According to r2SCAN, MgRu5Al6 (Immm) has a B_0 of 186 GPa. At the r2SCAN+rVV10 level, Bi1 I3 Sr3 (Pm-3m) shows a quadrupole asymmetry parameter for iodine of 0.00, a modulus of the iodine nuclear quadrupole coupling e²Qq/h of 239 MHz and a maximum iodine nuclear quadrupole resonance (NQR) frequency of 71.6 MHz. According to r2SCAN with HSE06 band edges, Sb_Sn in ilmenite-type calcium stannate has a number of unpaired electrons in the +1 charge state of 0.00, a number of unpaired electrons in the 0 charge state of 1 and a number of unpaired electrons in the -1 charge state of 0.00. According to r2SCAN with HSE06's shift, amorphous In56Al24Si20 oxide (remark: a learned potential made the glass) has a n at 633 nm of 1.874. According to r2SCAN with HSE06 band edges, Vac_Mg in anti-bixbyite magnesium nitride has a FWHM at 300 K of the luminescence from electron capture by a centre of charge -1 of 0.48 eV. According to HSE06 + spin-orbit coupling, p-type transport in pyrargyrite (silver thioantimonite) (R3c) has a S (300 K, doping 1e+18 cm⁻³) of 408 μV/K, a S (300 K, doping 1e+19 cm⁻³) of 216 μV/K and a S (300 K, doping 1e+20 cm⁻³) of 71 μV/K. According to r2SCAN+U, Cr1 Mg2 O4 (C2/c) has a Weiss constant θ of 33 K. According to PET-OMat-S (machine-learned potential), S_Br in Ba2 Br1 F2 I1 (P4mm) (sublattice concentration 1/4) has a ΔE_sub of 2.69 eV. At the r2SCAN level, Bi1 Rb1 Sn1 (P63mc) shows a density of 5.55 g/cm3, an E_hull (compound itself excluded from the hull) of -18 meV/atom and a cohesive energy of the solid of 2.45 eV atom⁻¹. At the r2SCAN level, La3 Rh4 Zn7 (C2/m) shows a width of the hyperbolic region of 0.00 eV and an average imaginary part of the interband relative permittivity (800–2500 nm) of 46. According to r2SCAN, S4 Y3 (Cmmm) has a rigidity modulus of 44.8 GPa, a Young's modulus (Y) of 110 GPa, a Poisson's ratio σ of 0.23, a density of 3.90 g/cm3, a B of 67.4 GPa and a universal anisotropy factor A_U of 0.56. According to r2SCAN, Ag1 Pd1 Pt1 Zn1 (P4mm) has a density of states at the Fermi level of 0.28 per eV per atom. According to r2SCAN + spin-orbit coupling, electrons in CaAg6F8 (R-3) (remark: The undoped crystal's own electrons and holes change the coefficient by 10 μV/K or more up to 10¹⁸ per cm³ at 900 K, and the second set's often at heavier doping and lower temperature too. Those values hang on the gap, and on giving electrons and holes the same relaxation time. r2SCAN usually makes a gap too narrow. HSE06 gives these bands a gap of 2.36 eV) has a S (900 K, doping 1e+18 cm⁻³) of -528 μV/K, a S (900 K, doping 1e+19 cm⁻³) of -361 μV/K and a S (900 K, doping 1e+20 cm⁻³) of -176 μV/K. At the r2SCAN+rVV10 level, Br2 Cs2 K2 O1 (I4/mmm) shows an E_hull of 0.0 meV/atom, a cohesive energy of the solid of 3.02 eV atom⁻¹ and a density of 3.57 g/cm3. According to PBEsol, K1 Li1 Te1 (P4/nmm) has a frequency of the lowest Γ-point optical mode (negative values denote imaginary frequencies) of 67.24 cm^-1. According to r2SCAN+rVV10, Ba1 Ir1 Si1 Sr1 (R3m) has a main component V_zz of the EFG tensor at Ba of -14.1 ×10²¹ V/m², a quadrupole asymmetry parameter for barium of 0.00, a modulus of the barium nuclear quadrupole coupling e²Qq/h of 80.6 MHz, a maximum barium nuclear quadrupole resonance (NQR) frequency of 40.3 MHz, a main component V_zz of the EFG tensor at Sr of -3.53 ×10²¹ V/m² and a quadrupole asymmetry parameter for strontium of 0.00.